DFT results

Q: What does r2SCAN give for Mg$_2$Ag$_3$Zn$_3$ (Pmmm, no. 47)?
A: The stiffness coefficient c$_{44}$ is 58.3 GPa, the stiffness coefficient c$_{55}$ is 55.8 GPa and the stiffness coefficient c$_{66}$ is 42.6 GPa.

Task: estimate the r2SCAN+rVV10 result for PdCl$_4$ (C2/c, no. 15).
Answer: atomic volume 23.0 Å³/atom

Task: estimate the r2SCAN result for CsKCd$_2$F$_6$ (P4/mmm, no. 123).
Answer: atomic volume 17.4 Å³/atom

Q: What does r2SCAN+rVV10 give for PrGdCl$_3$ (C2/m, no. 12)?
A: The formation enthalpy is -2.21 eV/atom.

Q: What does r2SCAN give for BaMg3TiN4 (Cm) (remark: signs depend on the cell's orientation)?
A: The piezoelectric constant d11 is -0.9 pC/N, the piezoelectric constant d12 is 1.7 pC/N, the piezoelectric constant d13 is -1.4 pC/N, the piezoelectric constant d15 is -1.6 pC/N, the piezoelectric constant d24 is -3.2 pC/N and the piezoelectric constant d26 is 1.4 pC/N.

Task: estimate the r2SCAN result for MgZn$_3$ (R$\bar{3}$m, no. 166).
Answer: bulk modulus K 78 GPa

Task: estimate the r2SCAN result for HfZr$_6$Rh$_2$ (C2/m, no. 12).
Answer: bandwidth of hyperbolic dispersion 0.00 eV and interband ε$_2$ averaged over 800–2500 nm 52

Task: estimate the r2SCAN result for layered hexagonal MgMoN$_2$ (uniaxial strain ∥ [0001]: +2%).
Answer: lowest zone-center optical phonon frequency (negative if imaginary) 116.6 cm^-1, orientationally averaged electronic relative permittivity ε$_r$,∞ 11.02 and directionally averaged long-wavelength refractive index 3.319

Q: What does HSE06 + spin-orbit coupling give for conduction-band electrons in Rb$_6$Si$_2$O$_7$ (P2$_1$/c, no. 14)?
A: The thermoelectric power at 900 K and a carrier density of 1e+18 cm⁻³ is -528 uV/K, the thermoelectric power at 900 K and a carrier density of 1e+19 cm⁻³ is -332 uV/K and the thermoelectric power at 900 K and a carrier density of 1e+20 cm⁻³ is -151 uV/K.

Task: estimate the r2SCAN+rVV10 result for AlPSe$_4$ (P222, no. 16).
Answer: d$_{NN}$(P–Se) 2.22 Å and d$_{NN}$(Al–Se) 2.38 Å

Task: estimate the r2SCAN result for La$_2$Pd$_4$GaSn (P$\bar{3}$m1, no. 164).
Answer: 400–700 nm absorption cross section per volume of a sphere in water in the small-particle limit 23 μm²/μm³ and 700–1350 nm absorption cross section per volume of a sphere in water in the small-particle limit 7.4 μm²/μm³

Q: What does r2SCAN give for a (103)-oriented surface of TlAg$_4$Se$_3$ (P4/mmm, no. 123)?
A: The γ$_{surf}$ is 0.26 J/m2.

Task: estimate the HSE06 + spin-orbit coupling result for the Si$_{0.15625}$Ge$_{0.84375}$–Si$_{0.28125}$Ge$_{0.71875}$ heterointerface, (001) orientation, at the in-plane lattice constant of Ge.
Answer: conduction band step from the first layer to the second layer -0.141 eV, valence band step from the second layer to the first layer 0.072 eV, calculated band gap E$_g$ of the first layer 0.844 eV and calculated band gap E$_g$ of the second layer 0.774 eV

Task: estimate the r2SCAN result for CGe2Si5 (I-42m) (+0.75% shear strain between [110] and [001]).
Answer: E$_{strained}$ − E$_{unstrained}$ 0.306 meV per atom and shearing stress 0.739 GPa

Q: What does HSE06 + spin-orbit coupling give for the Cd$_{0.125}$Zn$_{0.875}$O–ZnO heterointerface, (10$\bar{1}$0) orientation, at the in-plane lattice constant of ZnO (remark: this method failed a lab check: barrier for holes)?
A: The valence band step from the second layer to the first layer is 0.054 eV.

Task: estimate the MACE-MPA-0+D3(BJ) (machine-learned potential) result for BaGa$_2$HfO$_6$ (R$\bar{3}$, no. 148).
Answer: bulk modulus K 98 GPa